DFT results

Lu2Ni2GeSi in P-6m2, on the lattice of La2Ni2GeSi / GGA-PBEsol / density of states within about 0.2 eV of the Fermi level 0.844 states/eV per atom / Drude plasma energy (mean over directions) 4.933 eV / Drude plasma energy (in the basal plane) 5.663 eV / Drude plasma energy (along c) 2.977 eV / resistivity times mean free path, ρλ (mean over directions) 10.52 10⁻¹⁶ Ω m² / resistivity times mean free path, ρλ (in the basal plane) 8.439 10⁻¹⁶ Ω m²
C4H7BF2N2O2 in P21/c, monoclinic / r²SCAN+rVV10 / calculated least direct gap 3.20 eV